Simulation summary

Task: estimate the r²SCAN+rVV10 result for AlH8N4Rb (P4/n, No. 85).
Answer: vibrational free energy (50 K) 206 meV/atom, vibrational free energy (100 K) 204 meV/atom, vibrational free energy (200 K) 197 meV/atom, vibrational free energy (298 K) 184 meV/atom, vibrational free energy (600 K) 122 meV/atom and vibrational free energy (1000 K) 0.0 meV/atom

Q: What does r²SCAN+U give for LiNbO3-type LiO3U?
A: The vibrational free energy (50 K) is 58 meV/atom, the vibrational free energy (100 K) is 56 meV/atom, the vibrational free energy (200 K) is 45 meV/atom, the vibrational free energy (298 K) is 26 meV/atom, the vibrational free energy (600 K) is -70 meV/atom and the vibrational free energy (1000 K) is -254 meV/atom.

Q: What does r2SCAN give for MgPd2 (Pnma, No. 62)?
A: The vibrational free energy (50 K) is 30 meV/atom, the vibrational free energy (100 K) is 26 meV/atom, the vibrational free energy (200 K) is 7 meV/atom, the vibrational free energy (298 K) is -23 meV/atom, the vibrational free energy (600 K) is -159 meV/atom and the vibrational free energy (1000 K) is -399 meV/atom.

Q: What does r²SCAN+rVV10 give for SbSc3Te2 (Immm, No. 71)?
A: The vibrational free energy (50 K) is 25 meV/atom, the vibrational free energy (100 K) is 20 meV/atom, the vibrational free energy (200 K) is -3 meV/atom, the vibrational free energy (298 K) is -37 meV/atom, the vibrational free energy (600 K) is -186 meV/atom and the vibrational free energy (1000 K) is -442 meV/atom.

Task: estimate the r²SCAN+rVV10 result for rocksalt lead sulphide.
Answer: vibrational free energy (50 K) 19 meV/atom, vibrational free energy (100 K) 11 meV/atom, vibrational free energy (200 K) -18 meV/atom, vibrational free energy (298 K) -60 meV/atom, vibrational free energy (600 K) -230 meV/atom and vibrational free energy (1000 K) -517 meV/atom

Task: estimate the r2SCAN result for C3NTi4 (Pm-3m, No. 221).
Answer: vibrational free energy (50 K) 82 meV/atom, vibrational free energy (100 K) 81 meV/atom, vibrational free energy (200 K) 77 meV/atom, vibrational free energy (298 K) 67 meV/atom, vibrational free energy (600 K) 2 meV/atom and vibrational free energy (1000 K) -137 meV/atom

Q: What does r²SCAN+U give for BiMnInO6 (P-31c)?
A: The vibrational free energy (50 K) is 68 meV/atom, the vibrational free energy (100 K) is 67 meV/atom, the vibrational free energy (200 K) is 59 meV/atom, the vibrational free energy (298 K) is 43 meV/atom, the vibrational free energy (600 K) is -40 meV/atom and the vibrational free energy (1000 K) is -205 meV/atom.

Q: What does r2SCAN give for In3Ir (Pnma, No. 62)?
A: The vibrational free energy (50 K) is 20 meV/atom, the vibrational free energy (100 K) is 13 meV/atom, the vibrational free energy (200 K) is -14 meV/atom, the vibrational free energy (298 K) is -53 meV/atom, the vibrational free energy (600 K) is -216 meV/atom and the vibrational free energy (1000 K) is -493 meV/atom.